{"compound": "ordered LaTa0.5Nb0.5Se4", "space_group": "C2", "method": "HSE06", "unit cell volume (24 atoms) [Å³]": 640.4}
{"compound": "SiSn", "space_group": "P63mc", "method": "TPSS", "unit cell volume [Å³]": 111.0, "number of formula units Z": 2, "volume per atom [Å³]": 27.75}
{"compound": "Sc4Si3", "space_group": "P1", "method": "r2SCAN", "unit cell volume (35 atoms) [Å³]": 679.4}
{"compound": "Ga2Si2O7", "space_group": "C2/m", "method": "PBEsol", "unit cell volume (Z = 2) [Å³]": 229.1, "volume per atom [Å³]": 10.41}
{"compound": "NaPbIrH6", "space_group": "F-43m", "method": "r²SCAN+rVV10", "unit cell volume (36 atoms) [Å³]": 402.4}
{"compound": "AlAg3", "space_group": "Pm-3m", "method": "PBEsol", "unit cell volume (4 atoms) [Å³]": 64.92}
{"compound": "Mg2PtSn", "space_group": "P4/mmm", "method": "MACE-MPA-0 (machine-learned potential)", "unit cell volume (Z = 1) [Å³]": 78.27}
{"compound": "HfTi2GeO8", "space_group": "C2/m", "method": "PET-OMAD-S (machine-learned potential)", "unit cell volume (24 atoms) [Å³]": 253.8}
{"compound": "Ca2LaAl9", "space_group": "R-3m", "method": "PET-OMat-S (machine-learned potential)", "unit cell volume (hexagonal axes) [Å³]": 744.3, "number of formula units Z": 3}
{"compound": "HfZr4C2N3", "space_group": "Cm", "method": "PET-MAD-S 1.6 (machine-learned potential)", "unit cell volume [Å³]": 248.4, "number of atoms in the cell": 20}
{"compound": "IrCu2Al3", "space_group": "Fmm2", "method": "revPBE", "unit cell volume (Z = 4) [Å³]": 342.6}
{"compound": "BiSbTe3", "space_group": "P2/m", "method": "r²SCAN+rVV10", "unit cell volume [Å³]": 341.6, "number of formula units Z": 2}
{"compound": "ordered In0.5Ga1.5O3", "space_group": "R3", "method": "PBEsol", "unit cell volume (hexagonal axes) [Å³]": 311.8, "number of atoms in the cell": 30, "volume per atom [Å³]": 10.39}
{"compound": "PdN2F3", "space_group": "C2/m", "method": "r²SCAN+rVV10", "unit cell volume (24 atoms) [Å³]": 346.1}
{"compound": "NaCaCoH6", "space_group": "F-43m", "method": "vdW-DF-C09", "unit cell volume [Å³]": 327.7, "number of atoms in the cell": 36}
{"compound": "RuCoCu4Al6", "space_group": "P2/m", "method": "PBEsol", "unit cell volume (Z = 1) [Å³]": 162.4}